Computed values

With r2SCAN, we obtain for BaCd2Ge2 [I4/mmm] an energy above hull of 0.0 meV/atom, a cohesive energy of 2.81 eV/atom, a states at Fermi level of 0.17 per eV per atom, an unenhanced Sommerfeld coefficient of 2.05 mJ/(mol K²) and a density of 6.71 g/cm³.